Simulation summary

r²SCAN run on ZrTi₂Mo₁₈Se₂₄ (P1̄) finished: volume of the unit cell (Z = 1) = 947.2 Å³
r²SCAN run on chalcopyrite copper gallium sulfide finished: volume of the unit cell = 297.4 Å³, number of atoms in the cell = 16
r²SCAN run on Mn₃FePt₄ (P4/mmm) (remark: not the ground state) finished: cell volume (Z = 1) = 117.8 Å³
r2SCAN+rVV10 run on K₂NaBiBr₆ (P2₁/c) finished: unit-cell volume (20 atoms) = 651.6 Å³
mBEEF run on RbBe3ZnPAs2 (Pmm2) finished: unit cell volume = 149.9 Å³, number of formula units Z = 1, volume per atom = 18.74 Å³
r2SCAN+rVV10 run on Ba₄GeSiAs₈ (I4̄) finished: unit cell volume = 811.2 Å³, number of atoms in the cell = 28, volume per atom = 28.97 Å³
PBEsol run on Co₃Al₂Si (P4/mmm) finished: conventional cell volume = 65.87 Å³, number of formula units Z = 1
r2SCAN+rVV10 run on rubidium triiodide (Pnma) finished: volume of the unit cell = 685.3 Å³, number of formula units Z = 4
r2SCAN+rVV10 run on fluorite-type barium bromide finished: unit cell volume (12 atoms) = 450.1 Å³, volume per atom = 37.51 Å³
HSE06 run on Sr2GeSiN4 (I-4) finished: conventional cell volume (16 atoms) = 219.0 Å³
r²SCAN run on Fe₄Ir (I4/m) finished: unit cell volume (Z = 2) = 124.6 Å³
r2SCAN+U run on Na₆NpO₆ (R3̄) finished: volume of the unit cell (hexagonal axes, Z = 3) = 540.1 Å³
PET-MAD-S 1.6 (machine-learned potential) run on PbTaNbV₂O₁₁ (R3m) finished: cell volume (hexagonal axes, Z = 3) = 733.7 Å³
r²SCAN run on Ba₅Ag₂ (C2/c) finished: cell volume (Z = 4) = 1347 Å³, volume per atom = 48.12 Å³
SevenNet-l3i5 (machine-learned potential) run on Be₂SSe (I4̄2d) finished: unit cell volume = 253.6 Å³, number of formula units Z = 4
r²SCAN run on MnFeTi₂O₆ (R3) finished: unit cell volume (hexagonal axes) = 313.8 Å³, number of formula units Z = 3, volume per atom = 10.46 Å³
rVV10 run on MgBiSbF₈ (Cm) finished: conventional cell volume (Z = 2) = 317.3 Å³
r2SCAN+rVV10 run on Mg3IrNi2In3 (P-62m) finished: unit cell volume (9 atoms) = 151.6 Å³
LDA run on InGeBiS (P3m1) finished: volume of the conventional unit cell = 108.5 Å³, number of formula units Z = 1
r2SCAN+D3(BJ)+SOC run on GaAl₃N₂Sb₂ (Cmm2) finished: unit cell volume (16 atoms) = 296.1 Å³
rVV10 run on Pu4BiPb3 (Pm-3m) (remark: not the ground state) finished: unit-cell volume (Z = 1) = 271.9 Å³
PBEsol run on Al₄AsSb₃ (Cm) finished: conventional cell volume (16 atoms) = 442.0 Å³
LDA run on Hf₂ZrSe₃Te₃ (P3m1) finished: volume of the conventional unit cell = 231.1 Å³, number of formula units Z = 1, volume per atom = 25.68 Å³
r²SCAN run on Li₅BaCu₃ (P6/mmm) finished: unit-cell volume (Z = 1) = 207.5 Å³
SevenNet-l3i5 (machine-learned potential) run on Ag₃VSe₄ (Ima2) finished: unit-cell volume (32 atoms) = 809.4 Å³, volume per atom = 25.29 Å³
PBE run on BaSrZr₂O₆ (P4/mmm) finished: unit-cell volume = 147.6 Å³, number of atoms in the cell = 10
PBEsol run on In₄GaP₄Sb (Imm2) finished: volume of the conventional unit cell = 517.9 Å³, number of atoms in the cell = 20
r²SCAN run on FeCoSn (P21/m) finished: unit-cell volume = 293.4 Å³, number of formula units Z = 6
r²SCAN run on BaCuZnF₇ (P2₁/m) finished: unit-cell volume (20 atoms) = 263.6 Å³, volume per atom = 13.18 Å³
r²SCAN run on Sr₂La₂O₅ (Cmcm) finished: unit cell volume (Z = 4) = 621.0 Å³
LDA run on NiSnTe2 (R-3m) finished: unit-cell volume (hexagonal axes) = 271.1 Å³, number of atoms in the cell = 12
HSE06 run on MnFeIn₂ (Fm3̄m) finished: cell volume = 302.4 Å³, number of formula units Z = 4